DFT results

Q: What does PBEsol+DMFT give for V4Fe5Al (space group P4/mmm)?
A: The electronic specific heat coefficient C_el/T is 82.96 mJ/(mol K²).

Q: What does r²SCAN+U give for Y4CoCr3O12 (space group P-1)?
A: The C_V at 50 K is 36 J/(mol K), the C_V at 100 K is 128 J/(mol K), the C_V at 200 K is 290 J/(mol K), the C_V at 298 K is 376 J/(mol K), the C_V at 600 K is 462 J/(mol K) and the C_V at 1000 K is 486 J/(mol K).

Q: What does PBEsol+DMFT give for Ni3CuAl3 (space group R3m)?
A: The electronic specific heat coefficient C_el/T is 17.199 mJ/(mol K²).

Q: What does r2SCAN give for AuCdSb (space group F-43m)?
A: The ΔE_hull is 8 meV atom⁻¹, the cohesion energy is 2.48 eV per atom, the density of states at the Fermi level is 0.24 per eV per atom, the γ_bare is 1.74 mJ/(mol K²), the density is 9.94 g/cc and the DFT+SOC formation energy is -0.144 eV per atom.

Q: What does a learned potential, harmonic, on a structure that the potential relaxed and DFT didn't give for POF7 (space group P1)?
A: The upper-to-lower edge frequency ratio of the lowest phonon band gap (machine-learning potential, 1 if no gap) is 1.79, the zero-point vibrational energy (ZPVE) from a machine-learning interatomic potential is 72.1 meV atom⁻¹ and the MLIP vibrational entropy S_vib at 298 K is 283.5 J/(mol K).

Task: estimate the PBEsol+DMFT result for GdPd2Si (space group Pnma).
Answer: electronic specific heat coefficient C_el/T 3.420 mJ/(mol K²)

Q: What does harmonic phonons in HSE06 (as a correction to r²SCAN's) give for PaNbO5 (space group Pnma) (element: O)?
A: The upper edge divided by lower edge of the lowest-frequency gap in the HSE06 phonon spectrum (set to 1 without a gap) is 1.11, the HSE06 zero-point energy is 61.6 meV atom⁻¹, the vibrational contribution to the entropy at T = 298 K at the HSE06 level is 150.5 J/(mol K), the harmonic vibrational specific heat C_v at T = 298 K calculated with HSE06 is 138.6 J/(mol K), the average vibrational frequency of O (HSE06) is 384 cm⁻¹ and the HSE06 mean force constant of O is 184 N/m.

Task: estimate the PBEsol+DMFT result for Co4Ga3Ge (space group P4/mmm).
Answer: electronic specific heat coefficient C_el/T 31.800 mJ/(mol K²)

Q: What does r2SCAN give for Pd3Au8 (space group C2/m)?
A: The ΔE_hull is 0.0 meV atom⁻¹, the cohesion energy is 3.71 eV per atom, the density of states at the Fermi level is 0.26 per eV per atom, the γ_bare is 6.8 mJ/(mol K²), the density is 17.08 g/cc and the DFT+SOC formation energy is -0.106 eV per atom.

Q: What does r2SCAN give for CuHg2AlS4 (space group I-4)?
A: The min. optical phonon freq. at Γ (imag. as negative) is 35.71 cm⁻¹, the coefficient of linear expansion at room temperature averaged over the three principal axes is 6.754 ×10⁻⁶ K⁻¹, the Grüneisen coefficient at a temperature of 300 K is 0.834, the constant-pressure heat capacity at room temperature is 181.76 J/(mol K) and the entropy at 298.15 K is 280.72 J/(mol K).

Task: estimate the r²SCAN, harmonic result for Sc5Ta2B12 (space group Immm).
Answer: upper bound over lower bound of the lowest forbidden phonon frequency range (DFT-r2SCAN, 1 if there is none) 1.04, r2SCAN-calculated energy of zero-point motion 87.5 meV atom⁻¹ and DFT (r2SCAN) vibrational entropy at T = 298 K 238 J/(mol K)

Task: estimate the PBEsol+DMFT result for YNiAlGa (space group Cmc21).
Answer: electronic specific heat coefficient C_el/T 3.780 mJ/(mol K²)

Task: estimate the PET-OMAD-S (machine-learned potential) result for SrPtO3 (space group Cmcm).
Answer: min. optical phonon freq. at Γ (imag. as negative) 102.9 cm⁻¹, coefficient of linear expansion at room temperature averaged over the three principal axes 7.490 ×10⁻⁶ K⁻¹, Grüneisen coefficient at a temperature of 300 K 1.301, constant-pressure heat capacity at room temperature 98.80 J/(mol K) and entropy at 298.15 K 102.60 J/(mol K)

Task: estimate the r²SCAN+rVV10 result for glassy Na2O-SiO2 (33.9 mol% Na2O, balance SiO2) (remark: a learned potential made the glass).
Answer: vibrational entropy (300 K) 2.27 k_B per atom and zero-point vibrational energy 83.8 meV atom⁻¹

Task: estimate the r2SCAN result for Ti3Pd5 (space group Ibam).
Answer: ΔE_hull 3 meV atom⁻¹, cohesion energy 4.94 eV per atom, density of states at the Fermi level 0.67 per eV per atom, γ_bare 12.64 mJ/(mol K²) and density 9.20 g/cc

Task: estimate the r2SCAN result for SrLa2Rh (space group P63/mmc).
Answer: ΔE_hull 24 meV atom⁻¹, cohesion energy 4.21 eV per atom, density of states at the Fermi level 0.76 per eV per atom, γ_bare 7.20 mJ/(mol K²) and density 4.93 g/cc

Q: What does PBEsol+DMFT give for NbMoAgAl5 (space group Pmm2)?
A: The electronic specific heat coefficient C_el/T is 6.720 mJ/(mol K²).

Task: estimate the r²SCAN+rVV10 result for glassy Si-Ti-O (cation ratio Si:Ti = 80:20) (remark: a learned potential made the glass; the cells have voids).
Answer: vibrational entropy (300 K) 1.80 k_B per atom and zero-point vibrational energy 99.1 meV atom⁻¹

Task: estimate the r2SCAN result for YMgAu2Zn2 (space group P-3m1).
Answer: ΔE_hull 0.0 meV atom⁻¹, cohesion energy 3.21 eV per atom, density of states at the Fermi level 0.42 per eV per atom, γ_bare 5.88 mJ/(mol K²), density 9.33 g/cc and DFT+SOC formation energy -0.629 eV per atom

Q: What does r2SCAN give for Fe2NiRh (space group Pmmm)?
A: The ΔE_hull is 83 meV atom⁻¹, the cohesion energy is 4.96 eV per atom, the density of states at the Fermi level is 0.79 per eV per atom, the γ_bare is 7.48 mJ/(mol K²) and the density is 9.11 g/cc.

Task: estimate the r2SCAN result for alpha-vanadium hemicarbide.
Answer: EPC constant λ 0.31, share of the total EPC constant due to the three lowest-frequency phonon branches 23 %, critical temperature for superconductivity 0.00 K, anisotropic T_c 0.00 K, γ (with electron-phonon mass enhancement) 4.3 mJ/(K² mol of formula units) and total DOS at the Fermi level (both spins) 0.46 per eV per atom
Measurements on VC0.5 (alloy, orthorhombic, Pbcn) find a Sommerfeld coefficient of 2.27 mJ/(mol K²).

Task: estimate the r2SCAN result for Na3BeAlSi2O8 (space group P21212).
Answer: phonon entropy at 50 K 10 J/(mol K), phonon entropy at 100 K 52 J/(mol K), phonon entropy at 200 K 152 J/(mol K), phonon entropy at 298 K 240 J/(mol K), phonon entropy at 600 K 446 J/(mol K) and phonon entropy at 1000 K 621 J/(mol K)

Q: What does PBEsol+DMFT give for Nb3Ir (space group Pm-3n)?
A: The electronic specific heat coefficient C_el/T is 7.968 mJ/(mol K²).

Q: What does r2SCAN give for Pd4AgAl (space group P4/mmm)?
A: The ΔE_hull is 34 meV atom⁻¹, the cohesion energy is 4.24 eV per atom, the density of states at the Fermi level is 0.41 per eV per atom, the γ_bare is 5.76 mJ/(mol K²) and the density is 10.36 g/cc.

Q: What does r2SCAN give for VCrIrSi (space group F-43m)?
A: The ΔE_hull is 126 meV atom⁻¹, the cohesion energy is 5.46 eV per atom, the density of states at the Fermi level is 0.27 per eV per atom, the γ_bare is 2.52 mJ/(mol K²), the density is 10.78 g/cc and the DFT+SOC formation energy is -0.472 eV per atom.

Q: What does r2SCAN give for Y4BS3 (space group Cmmm)?
A: The ΔE_hull is 9 meV atom⁻¹, the cohesion energy is 5.82 eV per atom, the density of states at the Fermi level is 0.25 per eV per atom, the γ_bare is 4.72 mJ/(mol K²) and the density is 4.58 g/cc.

Q: What does r2SCAN give for SrCaZnGa (space group Amm2)?
A: The ΔE_hull is 48 meV atom⁻¹, the cohesion energy is 2.39 eV per atom, the density of states at the Fermi level is 0.76 per eV per atom, the γ_bare is 7.12 mJ/(mol K²) and the density is 3.84 g/cc.

Task: estimate the r2SCAN result for pyrochlore indium pyrosilicate (In2Si2O7).
Answer: phonon entropy at 50 K 12 J/(mol K), phonon entropy at 100 K 38 J/(mol K), phonon entropy at 200 K 103 J/(mol K), phonon entropy at 298 K 167 J/(mol K), phonon entropy at 600 K 320 J/(mol K) and phonon entropy at 1000 K 450 J/(mol K)

Q: What does PBEsol+DMFT give for NbCr3C2N2 (space group C2/m)?
A: The electronic specific heat coefficient C_el/T is 6.584 mJ/(mol K²).

Task: estimate the PBEsol+DMFT result for Co2Pt (space group Pnma).
Answer: electronic specific heat coefficient C_el/T 50.49 mJ/(mol K²)

Q: What does r2SCAN give for WCo2Ir (space group Cmcm)?
A: The ΔE_hull is 51 meV atom⁻¹, the cohesion energy is 6.24 eV per atom, the density of states at the Fermi level is 0.48 per eV per atom, the γ_bare is 4.56 mJ/(mol K²), the density is 16.25 g/cc and the DFT+SOC formation energy is -0.098 eV per atom.

Q: What does r2SCAN give for Ca4AgAuN (space group Cmcm)?
A: The ΔE_hull is 58 meV atom⁻¹, the cohesion energy is 3.43 eV per atom, the density of states at the Fermi level is 0.31 per eV per atom, the γ_bare is 5.18 mJ/(mol K²), the density is 4.62 g/cc and the DFT+SOC formation energy is -0.662 eV per atom.